Computed values

Task: estimate the r2SCAN result for WC-type tantalum nitride (TaN).
Answer: hull distance 22 meV/atom, cohesive energy Ec 7.71 eV atom⁻¹, D(EF) 0.03 per eV per atom, Sommerfeld constant without mass enhancement 0.12 mJ/(mol K²), density 15.03 g cm⁻³ and E_form (SOC) -1.332 eV atom⁻¹
Measurements on TaN (hexagonal, P-62m) find a cohesive energy of 7.8 eV per atom (atomization enthalpy at 298 K, thermochemical cycle). Measurements on TaN (phase not stated) find a density of 14.4 g/cm³ and a formation enthalpy of -58.2 kcal/mol (298 K).

Q: What does r2SCAN give for orthorhombic ZrCrGe [Pnma, #62]?
A: The hull distance is 22 meV/atom, the cohesive energy Ec is 4.93 eV atom⁻¹, the D(EF) is 0.60 per eV per atom, the Sommerfeld constant without mass enhancement is 4.26 mJ/(mol K²) and the density is 6.93 g cm⁻³.